When orthorhombic CrNaF6 (space group Pnma) is calculated with r2SCAN+U, the root-mean-square displacement of sodium atoms along a at 298 K is 0.146 Å, the RMS atomic displacement (Na, b axis, 298 K) is 0.138 Å, the 298 K rms displacement ⟨u_c²⟩^(1/2) of sodium atoms is 0.153 Å, the root-mean-square displacement of chromium atoms along a at 298 K is 0.121 Å, the RMS atomic displacement (Cr, b axis, 298 K) is 0.130 Å and the 298 K rms displacement ⟨u_c²⟩^(1/2) of chromium atoms is 0.124 Å.

We ran r²SCAN on Li2SrSiO4 (space group P3121) and found that its 298 K rms displacement ⟨u_c²⟩^(1/2) of oxygen atoms is 0.080 Å and its root-mean-square displacement of oxygen perpendicular to the c axis at 298 K is 0.082 Å.

When monoclinic SrFe3P4O14 (space group P21/c) is calculated with r2SCAN+U, the root-mean-square displacement of phosphorus atoms along a at 298 K is 0.068 Å, the RMS atomic displacement (P, b axis, 298 K) is 0.071 Å, the 298 K rms displacement ⟨u_c²⟩^(1/2) of phosphorus atoms is 0.066 Å, the root-mean-square displacement of oxygen atoms along a at 298 K is 0.089 Å, the RMS atomic displacement (O, b axis, 298 K) is 0.090 Å and the 298 K rms displacement ⟨u_c²⟩^(1/2) of oxygen atoms is 0.089 Å.

When monoclinic CaFe3O13P3 (space group P21/m) is calculated with r2SCAN+U, the root-mean-square displacement of phosphorus atoms along a at 298 K is 0.079 Å, the RMS atomic displacement (P, b axis, 298 K) is 0.064 Å, the 298 K rms displacement ⟨u_c²⟩^(1/2) of phosphorus atoms is 0.068 Å, the root-mean-square displacement of oxygen atoms along a at 298 K is 0.104 Å, the RMS atomic displacement (O, b axis, 298 K) is 0.094 Å and the 298 K rms displacement ⟨u_c²⟩^(1/2) of oxygen atoms is 0.094 Å.

When monoclinic PdNi2F8 (space group C2/m) is calculated with r2SCAN+U, the root-mean-square displacement of fluorine atoms along a at 298 K is 0.109 Å, the RMS atomic displacement (F, b axis, 298 K) is 0.112 Å and the 298 K rms displacement ⟨u_c²⟩^(1/2) of fluorine atoms is 0.105 Å.

When CsCrP2O7 (space group P21/c) is calculated with r2SCAN+U, the root-mean-square displacement of cesium atoms along a at 298 K is 0.120 Å, the RMS atomic displacement (Cs, b axis, 298 K) is 0.128 Å, the 298 K rms displacement ⟨u_c²⟩^(1/2) of cesium atoms is 0.123 Å, the root-mean-square displacement of chromium atoms along a at 298 K is 0.065 Å, the RMS atomic displacement (Cr, b axis, 298 K) is 0.060 Å and the 298 K rms displacement ⟨u_c²⟩^(1/2) of chromium atoms is 0.065 Å.

When monoclinic GeTe2O6 (space group P21/c) is calculated with r²SCAN, the root-mean-square displacement of germanium atoms along a at 298 K is 0.070 Å, the RMS atomic displacement (Ge, b axis, 298 K) is 0.087 Å, the 298 K rms displacement ⟨u_c²⟩^(1/2) of germanium atoms is 0.082 Å, the root-mean-square displacement of tellurium atoms along a at 298 K is 0.080 Å, the RMS atomic displacement (Te, b axis, 298 K) is 0.091 Å and the 298 K rms displacement ⟨u_c²⟩^(1/2) of tellurium atoms is 0.088 Å.

We ran r²SCAN on orthorhombic YF3 (space group Cmcm) and found that its root-mean-square displacement of yttrium atoms along a at 298 K is 0.061 Å, its RMS atomic displacement (Y, b axis, 298 K) is 0.076 Å, its 298 K rms displacement ⟨u_c²⟩^(1/2) of yttrium atoms is 0.065 Å, its root-mean-square displacement of fluorine atoms along a at 298 K is 0.086 Å, its RMS atomic displacement (F, b axis, 298 K) is 0.088 Å and its 298 K rms displacement ⟨u_c²⟩^(1/2) of fluorine atoms is 0.090 Å.

When FeOF (space group Pmn21) is calculated with r2SCAN+U, the root-mean-square displacement of fluorine atoms along a at 298 K is 0.091 Å, the RMS atomic displacement (F, b axis, 298 K) is 0.089 Å and the 298 K rms displacement ⟨u_c²⟩^(1/2) of fluorine atoms is 0.101 Å.

When orthorhombic IrBa2O5 (space group Pnma) is calculated with r²SCAN, the root-mean-square displacement of oxygen atoms along a at 298 K is 0.107 Å, the RMS atomic displacement (O, b axis, 298 K) is 0.097 Å and the 298 K rms displacement ⟨u_c²⟩^(1/2) of oxygen atoms is 0.102 Å.

We ran r²SCAN on wurtz-stannite FeCu2SiS4 and found that its root-mean-square displacement of silicon atoms along a at 298 K is 0.084 Å, its RMS atomic displacement (Si, b axis, 298 K) is 0.085 Å, its 298 K rms displacement ⟨u_c²⟩^(1/2) of silicon atoms is 0.083 Å, its root-mean-square displacement of sulfur atoms along a at 298 K is 0.092 Å, its RMS atomic displacement (S, b axis, 298 K) is 0.091 Å and its 298 K rms displacement ⟨u_c²⟩^(1/2) of sulfur atoms is 0.089 Å.

When hexagonal SrLiP (space group P63/mmc) is calculated with r²SCAN, the 298 K rms displacement ⟨u_c²⟩^(1/2) of lithium atoms is 0.166 Å, the root-mean-square displacement of lithium perpendicular to the c axis at 298 K is 0.110 Å, the 298 K rms displacement ⟨u_c²⟩^(1/2) of strontium atoms is 0.095 Å, the root-mean-square displacement of strontium perpendicular to the c axis at 298 K is 0.103 Å, the 298 K rms displacement ⟨u_c²⟩^(1/2) of phosphorus atoms is 0.108 Å and the root-mean-square displacement of phosphorus perpendicular to the c axis at 298 K is 0.084 Å.

When orthorhombic ZnHo2S4 (space group Pnma) is calculated with r²SCAN, the root-mean-square displacement of holmium atoms along a at 298 K is 0.094 Å, the RMS atomic displacement (Ho, b axis, 298 K) is 0.091 Å, the 298 K rms displacement ⟨u_c²⟩^(1/2) of holmium atoms is 0.097 Å, the root-mean-square displacement of zinc atoms along a at 298 K is 0.122 Å, the RMS atomic displacement (Zn, b axis, 298 K) is 0.121 Å and the 298 K rms displacement ⟨u_c²⟩^(1/2) of zinc atoms is 0.087 Å.

We ran r2SCAN+U on rhombohedral FeSiP3O11 (space group R-3c) and found that its 298 K rms displacement ⟨u_c²⟩^(1/2) of iron atoms is 0.072 Å, its root-mean-square displacement of iron perpendicular to the c axis at 298 K is 0.075 Å, its 298 K rms displacement ⟨u_c²⟩^(1/2) of silicon atoms is 0.071 Å, its root-mean-square displacement of silicon perpendicular to the c axis at 298 K is 0.074 Å, its 298 K rms displacement ⟨u_c²⟩^(1/2) of phosphorus atoms is 0.074 Å and its root-mean-square displacement of phosphorus perpendicular to the c axis at 298 K is 0.073 Å.

When triclinic Gd2ZnS2O14Te2 (space group P-1) is calculated with r²SCAN, the root-mean-square displacement of gadolinium atoms along a at 298 K is 0.086 Å, the RMS atomic displacement (Gd, b axis, 298 K) is 0.079 Å, the 298 K rms displacement ⟨u_c²⟩^(1/2) of gadolinium atoms is 0.081 Å, the root-mean-square displacement of zinc atoms along a at 298 K is 0.087 Å, the RMS atomic displacement (Zn, b axis, 298 K) is 0.103 Å and the 298 K rms displacement ⟨u_c²⟩^(1/2) of zinc atoms is 0.091 Å.

When monoclinic RuLuCa2O6 (space group P21/c) is calculated with r²SCAN, the root-mean-square displacement of calcium atoms along a at 298 K is 0.084 Å, the RMS atomic displacement (Ca, b axis, 298 K) is 0.079 Å, the 298 K rms displacement ⟨u_c²⟩^(1/2) of calcium atoms is 0.089 Å, the root-mean-square displacement of lutetium atoms along a at 298 K is 0.063 Å, the RMS atomic displacement (Lu, b axis, 298 K) is 0.061 Å and the 298 K rms displacement ⟨u_c²⟩^(1/2) of lutetium atoms is 0.064 Å.